Computed values

At the AM05 level, hexagonal Ni1 O3 Sr1 (P63mc) shows a unit-cell volume of 118.5 Å³, a number of atoms in the cell of 10 and a volume per atom of 11.85 Å³. According to r2SCAN, SrZnAl2S5 (P21/c) has a unit-cell volume (36 atoms) of 867.6 Å³. At the PBEsol level, tetragonal Bi1 Li3 S4 (I-42m) shows a unit-cell volume (Z = 2) of 350.8 Å³. At the r2SCAN+rVV10 level, tetragonal O1 Rb2 (I41/amd) shows a unit-cell volume (Z = 4) of 403.0 Å³. At the MEAM (force field) level, tetragonal Co2 Fe3 (I4/mmm) shows a unit-cell volume of 116.6 Å³ and a number of atoms in the cell of 10. At the r2SCAN level, cubic Ba1 K3 Nb4 O12 (Im-3m) shows a unit-cell volume (Z = 2) of 521.2 Å³. According to rSCAN, cubic Cu2 Se1 (Pn-3m) has a unit-cell volume (Z = 2) of 138.6 Å³ and a volume per atom of 23.11 Å³. At the PET-OMAD-S (machine-learned potential) level, monoclinic Cu2 Ga1 In1 O4 (C2/m) shows a unit-cell volume (16 atoms) of 196.3 Å³ and a volume per atom of 12.27 Å³. According to PET-OMAD-S (machine-learned potential), HfZr2TaO8 (P-4m2) has a unit-cell volume of 129.5 Å³, a number of formula units Z of 1 and a volume per atom of 10.79 Å³. At the PBEsol level, tetragonal Co3 Ti4 W1 (P4/mmm) shows a unit-cell volume (8 atoms) of 107.2 Å³ and a volume per atom of 13.40 Å³. According to WC, monoclinic Mg2 Pb1 Se1 Te2 (Cm) has a unit-cell volume of 419.5 Å³ and a number of formula units Z of 2. At the SCAN level, trigonal Al1 Li1 O2 (P3m1) shows a unit-cell volume of 39.93 Å³, a number of formula units Z of 1 and a volume per atom of 9.983 Å³. According to rVV10, Pb5S2I6 (C2/m) has a unit-cell volume of 955.7 Å³, a number of atoms in the cell of 26 and a volume per atom of 36.76 Å³. At the LDA level, B2 CoFe (Pm-3m) shows a unit-cell volume of 21.11 Å³, a number of atoms in the cell of 2 and a volume per atom of 10.56 Å³. At the MACE-MPA-0 (machine-learned potential) level, Sc2CoSn (P4/mmm) shows a unit-cell volume of 76.19 Å³, a number of formula units Z of 1 and a volume per atom of 19.05 Å³. At the PBEsol level, tetragonal As1 F1 La1 Rh1 (P4/nmm) shows a unit-cell volume of 138.2 Å³, a number of formula units Z of 2 and a volume per atom of 17.28 Å³. According to PBEsol, hexagonal Ca1 La1 Si4 (P6/mmm) has a unit-cell volume (Z = 1) of 121.6 Å³ and a volume per atom of 20.26 Å³. According to PBEsol, pyrochlore La2Ti2O7 (Fd-3m) has a unit-cell volume of 1116 Å³ and a number of atoms in the cell of 88. According to r2SCAN, BaGaSiH (P3m1) has a unit-cell volume (4 atoms) of 83.04 Å³. According to MACE-MPA-0 (machine-learned potential), rhombohedral Hg3 Mg1 S1 Te3 (R3m) has a unit-cell volume (hexagonal axes, 24 atoms) of 819.1 Å³. According to PET-OMAD-S+D3(BJ) (machine-learned potential), trigonal S1 Se1 Zr1 (P3m1) has a unit-cell volume of 64.57 Å³, a number of formula units Z of 1 and a volume per atom of 21.52 Å³. At the r2SCAN+U level, Ni5O2(OH)4F2 (P2/m) shows a unit-cell volume (34 atoms) of 292.4 Å³. According to r2SCAN+rVV10, triclinic Br4 Cl2 H8 Mg2 O8 Zn3 (P-1) has a unit-cell volume (27 atoms) of 379.4 Å³. According to r2SCAN+rVV10, rhombohedral O3 Sn1 W1 (R-3) has a unit-cell volume (hexagonal axes) of 1750 Å³ and a number of formula units Z of 24. At the LDA level, orthorhombic N2 Ti3 W1 (Imma) shows a unit-cell volume (Z = 4) of 283.2 Å³. At the PBEsol level, monoclinic Cd2 Hg1 Mg1 Te4 (Cm) shows a unit-cell volume of 542.0 Å³ and a number of formula units Z of 2. At the PET-MAD-S 1.6 (machine-learned potential) level, monoclinic Al1 Ga1 In2 Sb4 (Cm) shows a unit-cell volume (32 atoms) of 1023 Å³. At the r2SCAN level, orthorhombic Ca2Si (Pnma) shows a unit-cell volume of 330.5 Å³ and a number of atoms in the cell of 12. At the PBEsol level, CoReAs2 (P63/mmc) shows a unit-cell volume of 115.7 Å³ and a number of atoms in the cell of 8. At the LDA level, cubic As2 Ni1 (Fm-3m) shows a unit-cell volume (12 atoms) of 192.2 Å³ and a volume per atom of 16.01 Å³. At the PBEsol level, tetragonal Hf1 Pd4 Ti1 Zr6 (I4mm) shows a unit-cell volume of 453.2 Å³ and a number of formula units Z of 2. At the r2SCAN level, hexagonal Ge2 Ni3 Sr1 (P63/mmc) shows a unit-cell volume of 198.8 Å³ and a number of atoms in the cell of 12.